First-principles data

Compound	Symmetry	System	Method	Remark	Result
GaSb	-	Si_Sb-Ga_Sb	hybrid DFT (HSE06)	shallow levels aren't counted	highest stable charge -1 e; lowest stable charge -3 e
tetragonal rutile SnO2	-	v_Sn-Ta_Sn	hybrid DFT (HSE06)	Ta_Sn–v_Sn(+2) can rearrange into a lower defect; the host may rearrange around Ta_Sn–v_Sn(+2); a lower state of Ta_Sn–v_Sn(+2) may be missing; Ta_Sn–v_Sn can rearrange into a lower defect; shallow levels aren't counted	highest stable charge 2 e
β-Ga2O3	C2/m	Ca on Ga's site next to a vacancy of Ga	hybrid DFT (HSE06)	Ca_Ga–v_Ga(+3) can rearrange into a lower defect; the host may rearrange around Ca_Ga–v_Ga(+3); Ca_Ga–v_Ga can rearrange into a lower defect; shallow levels aren't counted	highest stable charge 3 e
ZnO	-	Na_Zn-Cu_Zn	hybrid DFT (HSE06)	shallow levels aren't counted	highest stable charge 0 e; lowest stable charge -1 e
Si	-	S_Si-P_Si	hybrid DFT (HSE06)	shallow levels aren't counted	highest stable charge 1 e; lowest stable charge 0 e
InP	-	P_In-P_In	hybrid DFT (HSE06)	shallow levels aren't counted	highest stable charge 2 e; lowest stable charge -2 e
m-HfO2	-	H_i-In_Hf	hybrid DFT (HSE06)	shallow levels aren't counted	highest stable charge 1 e; lowest stable charge -2 e
cubic C	Fd-3m, cubic	Si_C-Al_C	hybrid DFT (HSE06)	shallow levels aren't counted	highest stable charge 1 e; lowest stable charge -3 e
alpha-quartz SiO2	P3221, trigonal	point defect P_Si	hybrid DFT (HSE06)	shallow levels aren't counted	highest stable charge 1 e; lowest stable charge -1 e
hafnon (HfSiO4)	-	Ti_Hf-Al_Si	hybrid DFT (HSE06)	shallow levels aren't counted	highest stable charge 2 e; lowest stable charge -3 e
ordered Hf0.5Zr0.5O2	Pc, monoclinic	H_i-Al_Zr, long-range-ordered alloy	hybrid DFT (HSE06)	shallow levels aren't counted	highest stable charge 1 e; lowest stable charge -2 e
CdTe	-	v_Te-v_Te	hybrid DFT (HSE06)	shallow levels aren't counted	highest stable charge 4 e; lowest stable charge 0 e
β-Si3N4	P63/m, hexagonal	H_i-C_Si	hybrid DFT (HSE06)	shallow levels aren't counted	highest stable charge 1 e; lowest stable charge -3 e
hexagonal La2O3	P-3m1, trigonal	Ge_La-Ge_La	hybrid DFT (HSE06)	the host may rearrange around Ge_La–Ge_La(+3); shallow levels aren't counted	highest stable charge 3 e
corundum (Al2O3)	-	Ti_Al-C_Al	hybrid DFT (HSE06)	shallow levels aren't counted	highest stable charge 2 e
GaN	-	H_i-Mn_Ga	hybrid DFT (HSE06)	shallow levels aren't counted	highest stable charge 2 e; lowest stable charge 0 e